First-principles data

According to r2SCAN, LaMg5Ag2 (Immm) has a superconducting gap parameter Δ of 0.020 meV, a London penetration length of 45 nm, a SC coherence length (ξ) of 5000 nm, a γ (with electron-phonon mass enhancement) of 15 mJ/(K² mol of formula units), a spin-summed density of states at the Fermi energy of 0.57 per eV per atom and a plasma frequency of 5.1 eV.
According to r2SCAN, W2CoB2 (Immm) has a superconducting gap parameter Δ of 0.017 meV, a London penetration length of 51 nm, a SC coherence length (ξ) of 3600 nm, a γ (with electron-phonon mass enhancement) of 7.9 mJ/(K² mol of formula units), a spin-summed density of states at the Fermi energy of 0.50 per eV per atom and a plasma frequency of 4.5 eV.
According to PBEsol + spin-orbit coupling, TaGe2 (P6222) has a superconducting gap parameter Δ of 0.22 meV, a relative spread of SC gap values of 26 %, a London penetration length of 65 nm, a SC coherence length (ξ) of 290 nm, a γ (with electron-phonon mass enhancement) of 4.4 mJ/(K² mol of formula units) and a spin-summed density of states at the Fermi energy of 0.41 per eV per atom.
At the r2SCAN level, ZrCu2Zn3 (P6/mmm) shows a superconducting gap parameter Δ of 0.10 meV, a London penetration length of 53 nm, a SC coherence length (ξ) of 840 nm, a γ (with electron-phonon mass enhancement) of 6.4 mJ/(K² mol of formula units), a spin-summed density of states at the Fermi energy of 0.30 per eV per atom and a plasma frequency of 4.6 eV.
According to r2SCAN, Zn15Ga (P-6m2) has a superconducting gap parameter Δ of 0.27 meV, a relative spread of SC gap values of 62 %, a London penetration length of 32 nm, a SC coherence length (ξ) of 620 nm, a γ (with electron-phonon mass enhancement) of 12 mJ/(K² mol of formula units) and a spin-summed density of states at the Fermi energy of 0.20 per eV per atom.
According to PBEsol, trigonal V6C5 has a superconducting gap parameter Δ of 0.024 meV, a London penetration length of 100 nm, a SC coherence length (ξ) of 1200 nm, a γ (with electron-phonon mass enhancement) of 18 mJ/(K² mol of formula units), a spin-summed density of states at the Fermi energy of 0.53 per eV per atom and a plasma frequency of 2.2 eV.
According to r2SCAN, Ag3Sn (I4/mmm) has a superconducting gap parameter Δ of 0.043 meV, a London penetration length of 33 nm, a SC coherence length (ξ) of 3600 nm, a γ (with electron-phonon mass enhancement) of 4.4 mJ/(K² mol of formula units), a spin-summed density of states at the Fermi energy of 0.32 per eV per atom and a plasma frequency of 7.1 eV.
According to r2SCAN, Ti3Mo3Ge2Si (P-62m) has a superconducting gap parameter Δ of 2.6 meV, a relative spread of SC gap values of 39 %, a London penetration length of 93 nm, a SC coherence length (ξ) of 9.7 nm, a γ (with electron-phonon mass enhancement) of 38 mJ/(K² mol of formula units) and a spin-summed density of states at the Fermi energy of 0.84 per eV per atom.
At the r2SCAN level, Sr2Pd4ZnSi3 (P-4m2) shows a superconducting gap parameter Δ of 0.39 meV, a relative spread of SC gap values of 44 %, a London penetration length of 55 nm, a SC coherence length (ξ) of 180 nm, a γ (with electron-phonon mass enhancement) of 19 mJ/(K² mol of formula units) and a spin-summed density of states at the Fermi energy of 0.48 per eV per atom.
According to r2SCAN, Ti8ON4 (P-4m2) has a superconducting gap parameter Δ of 0.91 meV, a relative spread of SC gap values of 51 %, a London penetration length of 88 nm, a SC coherence length (ξ) of 34 nm, a γ (with electron-phonon mass enhancement) of 31 mJ/(K² mol of formula units) and a spin-summed density of states at the Fermi energy of 0.60 per eV per atom.
According to r2SCAN, LaRuGe (P4/nmm) has a superconducting gap parameter Δ of 0.25 meV, a relative spread of SC gap values of 46 %, a London penetration length of 76 nm, a SC coherence length (ξ) of 170 nm, a γ (with electron-phonon mass enhancement) of 9.7 mJ/(K² mol of formula units) and a spin-summed density of states at the Fermi energy of 0.87 per eV per atom.
At the PBEsol + spin-orbit coupling level, Hf6PtAl2 (P-62m) shows a superconducting gap parameter Δ of 0.75 meV, a relative spread of SC gap values of 89 %, a London penetration length of 76 nm, a SC coherence length (ξ) of 47 nm, a γ (with electron-phonon mass enhancement) of 39 mJ/(K² mol of formula units) and a spin-summed density of states at the Fermi energy of 0.92 per eV per atom.
According to r2SCAN, shandite-type Ni3Sn2S2 has a superconducting gap parameter Δ of 0.026 meV, a London penetration length of 69 nm, a SC coherence length (ξ) of 2500 nm, a γ (with electron-phonon mass enhancement) of 9.2 mJ/(K² mol of formula units), a spin-summed density of states at the Fermi energy of 0.41 per eV per atom and a plasma frequency of 3.3 eV.
According to r2SCAN, Ca2Zn6Ge3 (P-62m) has a superconducting gap parameter Δ of 0.064 meV, a London penetration length of 77 nm, a SC coherence length (ξ) of 1400 nm, a γ (with electron-phonon mass enhancement) of 7.1 mJ/(K² mol of formula units), a spin-summed density of states at the Fermi energy of 0.19 per eV per atom and a plasma frequency of 3.1 eV.